DFT results

| Crystal | Symmetry | Method | Result |
|---|---|---|---|
| Cu₂CsI₃ | Cmcm | r2SCAN+rVV10 | magnitude of the Cu quadrupole coupling constant 8.09 MHz; maximum copper nuclear quadrupole resonance (NQR) frequency 4.38 MHz |
| Pd₆CrV₂ | Fmmm | r2SCAN | magnitude of the Cr quadrupole coupling constant 2.67 MHz; maximum chromium nuclear quadrupole resonance (NQR) frequency 1.34 MHz |
| H₃OBF₄ | P1̄ | r2SCAN+rVV10 | magnitude of the O quadrupole coupling constant 9.08 MHz; maximum oxygen nuclear quadrupole resonance (NQR) frequency 2.72 MHz |
| CuV₂Ti | P4mm | r2SCAN | magnitude of the Cu quadrupole coupling constant 13.9 MHz; maximum copper nuclear quadrupole resonance (NQR) frequency 6.93 MHz |
| Tl₂MnF₅·H₂O | Cmcm | r2SCAN+U+rVV10 | magnitude of the H quadrupole coupling constant 0.242 MHz; maximum hydrogen nuclear quadrupole resonance (NQR) frequency 0.188 MHz |
| Al₃GaCu₄La₂ | P4̄m2 | r2SCAN | magnitude of the Ga quadrupole coupling constant 12.8 MHz; maximum gallium nuclear quadrupole resonance (NQR) frequency 6.40 MHz |
| InZn₃La | Cmme | r2SCAN | magnitude of the In quadrupole coupling constant 197 MHz; maximum indium nuclear quadrupole resonance (NQR) frequency 32.5 MHz |
| InBiBa₂S₅ | Cmc2₁ | r2SCAN+rVV10 | magnitude of the In quadrupole coupling constant 155 MHz; maximum indium nuclear quadrupole resonance (NQR) frequency 24.5 MHz |
| K₂SbF₆ | P4₂/mnm | r2SCAN | magnitude of the Sb quadrupole coupling constant 35.8 MHz; maximum antimony nuclear quadrupole resonance (NQR) frequency 10.2 MHz |
| Ga₂In₂Sc₅ | Cmce | r2SCAN | magnitude of the Ga quadrupole coupling constant 11.0 MHz; maximum gallium nuclear quadrupole resonance (NQR) frequency 6.09 MHz |